crystal & symmetry & theory & remark & result \\
\hline
L12 Ni3Sn & Pm-3m & SevenNet-0 (machine-learned potential) & - & volume of the conventional unit cell (4 atoms) 51.80 Å³ \\
MgIr2Sn2 & P4/nmm & DFT-r2SCAN & doubtful & unit-cell volume (Z = 2) 204.4 Å³; volume per atom 20.44 Å³ \\
rhombohedral H5K2Y2 & R-3m & DFT-PBE & - & cell volume V (hexagonal axes, 27 atoms) 512.5 Å³ \\
orthorhombic NiPbY & Pnma & DFT-r2SCAN & - & unit cell volume 253.1 Å³; number of atoms in the cell 12; volume per atom 21.09 Å³ \\
Cs3RbPdI2 & R-3m & DFT-PBE & - & volume of the conventional unit cell (hexagonal axes) 2733 Å³; number of atoms in the cell 42 \\
tetragonal IrRu & P4/mmm & MACE-MPA-0 (machine-learned potential) & - & volume of the unit cell 28.40 Å³; number of formula units Z 1 \\
hexagonal O7Sr3 & P6_3/mcm & DFT-r2SCAN & - & volume of the conventional unit cell (Z = 2) 306.0 Å³ \\
tetragonal As2FeTi3 & P-4m2 & DFT-r2SCAN & - & cell volume V 90.60 Å³; number of formula units Z 1; volume per atom 15.10 Å³ \\
Li2EuSe2 & P-3m1 & r2SCAN+rVV10 & - & unit cell volume 110.7 Å³; number of formula units Z 1 \\
monoclinic Au2La3Si4 & C2/m & r2SCAN+SOC & - & unit cell volume 410.3 Å³; number of formula units Z 2; volume per atom 22.79 Å³ \\
orthorhombic FeH3Zr & Cmcm & DFT-PBEsol & - & cell volume V (Z = 4) 153.8 Å³ \\
Y8C3O2 & C2/m & DFT (LDA) & - & unit cell volume 482.8 Å³; number of atoms in the cell 26 \\